Simulation summary

LaRhPdGa2 (space group I-4m2) | r2SCAN | absorption of a small sphere in water (400 to 700 nm) 23 μm²/μm³ | absorption of a small sphere in water (700 to 1350 nm) 5.9 μm²/μm³
Sr2Pd3Sb2As (space group Immm) | r2SCAN | absorption of a small sphere in water (400 to 700 nm) 18 μm²/μm³ | absorption of a small sphere in water (700 to 1350 nm) 9.5 μm²/μm³
Mg3Ag4Ge (space group I4/mmm) | r2SCAN | absorption of a small sphere in water (400 to 700 nm) 13 μm²/μm³ | absorption of a small sphere in water (700 to 1350 nm) 3.9 μm²/μm³
Bi2SbSe3 (space group P-3m1) | r²SCAN+rVV10 | absorption of a small sphere in water (400 to 700 nm) 5.2 μm²/μm³ | absorption of a small sphere in water (700 to 1350 nm) 2.0 μm²/μm³
Ir5B4 (space group P63/mmc) | r2SCAN | absorption of a small sphere in water (400 to 700 nm) 13 μm²/μm³ | absorption of a small sphere in water (700 to 1350 nm) 5.1 μm²/μm³
MgCu5In7 (space group Imm2) | r2SCAN | absorption of a small sphere in water (400 to 700 nm) 8.9 μm²/μm³ | absorption of a small sphere in water (700 to 1350 nm) 1.9 μm²/μm³
Zr2Rh5GaB2 (space group P4/mbm) | r2SCAN | absorption of a small sphere in water (400 to 700 nm) 12 μm²/μm³ | absorption of a small sphere in water (700 to 1350 nm) 4.6 μm²/μm³
YRuGe2 (space group P21/m) | r2SCAN | absorption of a small sphere in water (400 to 700 nm) 15 μm²/μm³ | absorption of a small sphere in water (700 to 1350 nm) 5.8 μm²/μm³
ZrTiRu (space group P4/nmm) | r2SCAN | absorption of a small sphere in water (400 to 700 nm) 10 μm²/μm³ | absorption of a small sphere in water (700 to 1350 nm) 4.5 μm²/μm³
WRh3Pt (space group P-1) | r2SCAN | absorption of a small sphere in water (400 to 700 nm) 7.6 μm²/μm³ | absorption of a small sphere in water (700 to 1350 nm) 2.4 μm²/μm³
Ca2Rh4SnSb3 (space group P-4m2) | r2SCAN | absorption of a small sphere in water (400 to 700 nm) 27 μm²/μm³ | absorption of a small sphere in water (700 to 1350 nm) 6.1 μm²/μm³
YbCoGe2 (space group Cmcm) | r2SCAN | absorption of a small sphere in water (400 to 700 nm) 19 μm²/μm³ | absorption of a small sphere in water (700 to 1350 nm) 7.8 μm²/μm³
WFe2Be (space group Fm-3m) | r2SCAN | absorption of a small sphere in water (400 to 700 nm) 8.8 μm²/μm³ | absorption of a small sphere in water (700 to 1350 nm) 4.0 μm²/μm³
Sr6P2ON (space group C2/m) | r²SCAN+rVV10 | absorption of a small sphere in water (400 to 700 nm) 2.0 μm²/μm³ | absorption of a small sphere in water (700 to 1350 nm) 14 μm²/μm³
Hf2TaPd (space group P4/mmm) | r2SCAN | absorption of a small sphere in water (400 to 700 nm) 19 μm²/μm³ | absorption of a small sphere in water (700 to 1350 nm) 4.0 μm²/μm³
CaPdSn2 (space group Cmcm) | r2SCAN | absorption of a small sphere in water (400 to 700 nm) 16 μm²/μm³ | absorption of a small sphere in water (700 to 1350 nm) 7.6 μm²/μm³
Ta3Ga2N (space group P4132) | r2SCAN | absorption of a small sphere in water (400 to 700 nm) 12 μm²/μm³ | absorption of a small sphere in water (700 to 1350 nm) 4.9 μm²/μm³
Bi5Cu4S10 (space group C2/m) | r2SCAN | absorption of a small sphere in water (400 to 700 nm) 6.8 μm²/μm³ | absorption of a small sphere in water (700 to 1350 nm) 1.1 μm²/μm³
Zr2ZnSi (space group Amm2) | r2SCAN | absorption of a small sphere in water (400 to 700 nm) 15 μm²/μm³ | absorption of a small sphere in water (700 to 1350 nm) 6.0 μm²/μm³
Rh3Zn2Ga (space group P-3m1) | r2SCAN | absorption of a small sphere in water (400 to 700 nm) 18 μm²/μm³ | absorption of a small sphere in water (700 to 1350 nm) 8.2 μm²/μm³
La2Ir2CuSi3 (space group Amm2) | r2SCAN | absorption of a small sphere in water (400 to 700 nm) 15 μm²/μm³ | absorption of a small sphere in water (700 to 1350 nm) 5.9 μm²/μm³
Mn2AuC (space group R-3m) | r2SCAN | absorption of a small sphere in water (400 to 700 nm) 17 μm²/μm³ | absorption of a small sphere in water (700 to 1350 nm) 5.0 μm²/μm³
Sr6Ag5Sn (space group Cmmm) | r2SCAN | absorption of a small sphere in water (400 to 700 nm) 35 μm²/μm³ | absorption of a small sphere in water (700 to 1350 nm) 7.5 μm²/μm³
SrMgSb2 (space group Pnma) | r²SCAN+rVV10 | absorption of a small sphere in water (400 to 700 nm) 11 μm²/μm³ | absorption of a small sphere in water (700 to 1350 nm) 3.8 μm²/μm³
CoAl6Si2 (space group P-62m) | r2SCAN | absorption of a small sphere in water (400 to 700 nm) 6.2 μm²/μm³ | absorption of a small sphere in water (700 to 1350 nm) 3.0 μm²/μm³
Ca2GaSi3 (space group Imm2) | r2SCAN | absorption of a small sphere in water (400 to 700 nm) 18 μm²/μm³ | absorption of a small sphere in water (700 to 1350 nm) 7.1 μm²/μm³
C15 SrPt2 | r2SCAN | absorption of a small sphere in water (400 to 700 nm) 21 μm²/μm³ | absorption of a small sphere in water (700 to 1350 nm) 4.9 μm²/μm³
BaPtP (space group P-6m2) | r2SCAN | absorption of a small sphere in water (400 to 700 nm) 32 μm²/μm³ | absorption of a small sphere in water (700 to 1350 nm) 5.4 μm²/μm³
Co4Ni4Ir (space group I4/mmm) | r2SCAN | absorption of a small sphere in water (400 to 700 nm) 12 μm²/μm³ | absorption of a small sphere in water (700 to 1350 nm) 3.0 μm²/μm³
SrPt3Ge (space group Cmcm) | r2SCAN | absorption of a small sphere in water (400 to 700 nm) 17 μm²/μm³ | absorption of a small sphere in water (700 to 1350 nm) 4.1 μm²/μm³
Mg6PtIn3 (space group Pnnm) | r2SCAN | absorption of a small sphere in water (400 to 700 nm) 11 μm²/μm³ | absorption of a small sphere in water (700 to 1350 nm) 2.1 μm²/μm³
Sc8AsSe4S3 (space group R-3m) | r2SCAN | absorption of a small sphere in water (400 to 700 nm) 29 μm²/μm³ | absorption of a small sphere in water (700 to 1350 nm) 10 μm²/μm³